Calculated properties

Within DFT (r2SCAN), Zn<sub>10</sub>Mg<sub>2</sub>Y [Fmmm] is found to have a spectral width of the indefinite-permittivity range of 0.00 eV and an interband ε<sub>2</sub> averaged over 800–2500 nm of 54.
Within DFT (r2SCAN), Zn<sub>3</sub>Ag<sub>4</sub>Sc<sub>2</sub> [Fmmm] is found to have a spectral width of the indefinite-permittivity range of 0.00 eV and an interband ε<sub>2</sub> averaged over 800–2500 nm of 38.
Within DFT (r2SCAN), Pt<sub>2</sub>TaMg [Pmm2] is found to have a spectral width of the indefinite-permittivity range of 0.00 eV and an interband ε<sub>2</sub> averaged over 800–2500 nm of 32.
Au<sub>2</sub>HfCa [P4/mmm] was studied in DFT (r2SCAN), where its spectral width of the indefinite-permittivity range equals 0.00 eV and its interband ε<sub>2</sub> averaged over 800–2500 nm equals 19.